Formula & Symmetry & Functional & Result \\
\hline
zinc-blende GaAs & F-43m & PBEsol & cell volume (8 atoms) 181.5 Å³ \\
Sn6SiO8 & F-43m & r2SCAN & cell volume (Z = 4) 1112 Å³ \\
Ba2SrAl2SnSe9 & P-3m1 & r2SCAN & cell volume 400.6 Å³; number of atoms in the cell 15 \\
Pb2SnTiO6 & R3m & MACE-MPA-0 (machine-learned potential) & cell volume (hexagonal axes, Z = 3) 405.9 Å³ \\
Sr3ZrSe5 & Pmma & r2SCAN & cell volume (72 atoms) 2300 Å³ \\
β-magnesium silicide & - & WC & cell volume 255.3 Å³; number of atoms in the cell 12 \\
W4TaN5 & P-6m2 & MACE-MPA-0 (machine-learned potential) & cell volume 100.6 Å³; number of atoms in the cell 10 \\
AgCuAl2 & R3m & EAM (force field) & cell volume (hexagonal axes, 12 atoms) 188.0 Å³ \\
InAlSb2 & P3m1 & r2SCAN & cell volume 129.0 Å³; number of formula units Z 1 \\
RbNaSb2S4 & C2 & SG4 & cell volume 453.7 Å³; number of formula units Z 2; volume per atom 28.36 Å³ \\
half-Heusler HfIrAs & F-43m & PBEsol & cell volume 223.1 Å³; number of formula units Z 4 \\
Zr2HfN3 & Immm & PBEsol & cell volume (Z = 2) 139.8 Å³ \\